Simulation summary

We ran DFT (PBEsol) on AlCuTiPt (P4₂/mmc) and found that its conventional cell volume is 111.5 Å³, its number of formula units Z is 2 and its volume per atom is 13.94 Å³.

When Ga₄InZn₃La₂ (P4̄m2) is calculated with r2SCAN meta-GGA, the volume of the unit cell is 204.1 Å³ and the number of formula units Z is 1.

We ran r2SCAN meta-GGA on Cs₂WBr₆ (cesium hexabromotungstate(IV)) (Fm3̄m) and found that its volume of the conventional unit cell is 1248 Å³ and its number of atoms in the cell is 36.

We ran HSE06 hybrid DFT on Al₅Co₂Ti₄ (P2/m) and found that its unit-cell volume is 165.9 Å³ and its number of formula units Z is 1.

We ran DFT (PBEsol) on Ir₈Hf (I4/mmm) and found that its conventional cell volume (Z = 2) is 262.5 Å³.

We ran DFT (PBEsol) on PtNiBr₆ (R3̄) (remark: not the ground state) and found that its conventional cell volume (hexagonal axes) is 566.7 Å³ and its number of formula units Z is 3.

When Ge13C3 (Cm) is calculated with MACE-MPA-0 (machine-learned potential), the unit cell volume is 590.2 Å³ and the number of atoms in the cell is 32.

When CoLaP (P6₃/mmc) is calculated with r2SCAN meta-GGA, the cell volume V (Z = 2) is 114.6 Å³ and the volume per atom is 19.10 Å³.

When C₁₆H₂₂Br₆F₂N₂Si (P1̄) is calculated with rVV10, the conventional cell volume (49 atoms) is 572.5 Å³.

When MoLi₃O₃Br₃ (R3) is calculated with DFT (PBEsol), the unit-cell volume (hexagonal axes) is 503.1 Å³ and the number of atoms in the cell is 30.

We ran r2SCAN meta-GGA on Li6Ca2CdO6 (R-3) and found that its conventional cell volume (hexagonal axes) is 463.0 Å³ and its number of formula units Z is 3.

When NaCuB2Te4 (I422) is calculated with PET-OMat-S (machine-learned potential), the volume of the unit cell is 359.7 Å³ and the number of formula units Z is 2.

We ran DFT (PBEsol) on CoZn₄V₄ (I4/mmm) and found that its unit-cell volume (Z = 2) is 231.1 Å³.

When CrHf₂N₃ (Immm) is calculated with MACE-MPA-0 (machine-learned potential), the unit cell volume (Z = 2) is 129.3 Å³.

When YBi2O4Cl (P4/mmm) is calculated with DFT (PBEsol), the volume of the unit cell is 130.5 Å³, the number of formula units Z is 1 and the volume per atom is 16.32 Å³.

We ran optB88-vdW on Ir₂TaZr (Pm) and found that its unit cell volume (Z = 1) is 70.22 Å³.

We ran GFN1-xTB (tight binding) on SnSi3 (I-42d) and found that its unit cell volume (16 atoms) is 384.7 Å³ and its volume per atom is 24.04 Å³.

We ran DFT (PBEsol) on inverse Heusler CoFe₂Si (F4̄3m) and found that its unit cell volume is 169.4 Å³ and its number of formula units Z is 4.

We ran r²SCAN+rVV10 on V2Se (P4/nmm) and found that its volume of the unit cell (6 atoms) is 95.34 Å³ and its volume per atom is 15.89 Å³.

We ran DFT (PBEsol) on D022 NbPd3 (I4/mmm) and found that its conventional cell volume (Z = 2) is 119.8 Å³ and its volume per atom is 14.97 Å³.

We ran DFT (PBEsol) on Al₈Ni₂PtIrW₄ (Fmm2) and found that its unit cell volume (Z = 4) is 905.2 Å³.

When Ru₃Ti₂Sb₂ (R3m) is calculated with MACE-MPA-0 (machine-learned potential), the volume of the conventional unit cell (hexagonal axes, 21 atoms) is 352.6 Å³.

When LiYS₂O₈ (I4̄) is calculated with r2SCAN meta-GGA, the unit cell volume (24 atoms) is 255.1 Å³.

We ran DFT (PBEsol) on Ni₁₄Pt₂CoMnPd₆ (Fmm2) and found that its volume of the unit cell (96 atoms) is 1158 Å³.

We ran HSE06 hybrid DFT on Ca2AlNO2 (Cmc21) and found that its unit cell volume is 352.3 Å³ and its number of atoms in the cell is 24.

We ran MACE-MPA-0 (machine-learned potential) on Al8AsPS4 (Amm2) and found that its volume of the conventional unit cell is 591.5 Å³ and its number of formula units Z is 2.

When Pt3Ag2Cu (P-3m1) is calculated with WC, the unit-cell volume is 90.19 Å³ and the number of atoms in the cell is 6.

We ran LAK on YAlO3 (R-3c) and found that its unit-cell volume (hexagonal axes, 30 atoms) is 308.3 Å³ and its volume per atom is 10.28 Å³.

We ran DFT (PBE) on hexagonal Ni2In (P63/mmc) and found that its unit-cell volume (6 atoms) is 84.96 Å³.

We ran r²SCAN+rVV10 on TlGa3As4 (I-42m) and found that its unit cell volume is 386.7 Å³ and its number of formula units Z is 2.

We ran r2SCAN meta-GGA on GaAlCu₂O₄ (P6̄m2) and found that its conventional cell volume is 166.3 Å³ and its number of atoms in the cell is 16.

We ran PET-OMat-S (machine-learned potential) on InAl4P3As2 (R3m) and found that its unit cell volume (hexagonal axes) is 688.8 Å³ and its number of atoms in the cell is 30.